Simulation summary

Crystal & Symmetry & Method & Remark & Net magnetic moment [μB per formula unit] \\
\hline
titanium silicon carbide MAX phase & - & LAK & - & 0.00 \\
CeCu2Pb2 & I4/mmm & GGA-PBEsol & another spin order may be lower & 0.95 \\
Ni2PtF8 & C2/m & r2SCAN+rVV10 & not the ground state & 4.00 \\
La2ZnNiO6 & P21/c & r2SCAN+U & - & 0.00 \\
FeIn2Se3S & Pc & r2SCAN+rVV10 & the magnetic order is undecided & 0.00 \\
VCdI4 & C2/m & LDA & other calculations of this phase find no net moment & 2.99 \\
KNaPb2Mg2In2Se8 & C2/m & r²SCAN & - & 0.00 \\
CaRhF7 & Imma & r²SCAN & the magnetic order is undecided & 2.00 \\
Si4P2S5 & P42/mcm & HSE & - & 0.00 \\
RbBS4 & C2/c & r2SCAN+rVV10 & - & 0.00 \\
FeTiO4 & I41md & r2SCAN+U & - & 4.00 \\
Sr2LaV2O7 & I4/mmm & r²SCAN & - & 0.00 \\
Ga4Sb2S9 & P21/m & r2SCAN+rVV10 & - & 0.00 \\
TiNbAuGa & Pmmm & r²SCAN & - & 0.00 \\
NiRh2B & Pnma & r²SCAN & - & 1.82 \\
K3Nd2Sb3 & C2/m & r2SCAN+rVV10 & 4f moments left out & 0.00 \\
AgCr2Se4 & R-3m & r²SCAN & - & 5.20 \\
C2SF6 & P-1 & r2SCAN+rVV10 & - & 0.00 \\
Co36O37 & P3m1 & r2SCAN+U & - & 106.00 \\
Bi3SbTe2 & P-3m1 & r2SCAN+rVV10 & - & 0.00 \\
MnO(OH)2 & Cm & r2SCAN+U & - & 0.00 \\
InTa2Se2S2 & Imm2 & r²SCAN & - & 0.00 \\
Zr3Fe8Si & R3m & r²SCAN & - & 15.82 \\
FeO(OH) & Pca21 & r²SCAN & - & 0.00 \\
ReOs6 & Pnma & r²SCAN & - & 0.00 \\
molybdenum ditelluride & Pmn21 & r2SCAN+rVV10 & - & 0.00 \\
RbFe2F7 & Cmmm & r²SCAN & - & 0.00 \\
Sr2NiWO6 & I4/m & r2SCAN+U & - & 0.00 \\
Mn3Co4Ge2 & P-3m1 & PBEsol+SOC & another spin order may be lower & 12.49 \\
Rh7Ni2 & P-31m & r²SCAN & other calculations of this phase find no net moment & 4.52 \\
Nb2O2(Se2O5)(SeO3)2 & Pc & r2SCAN+rVV10 & - & 0.00 \\
monoclinic ScOF & P21/c & HSE & - & 0.00 \\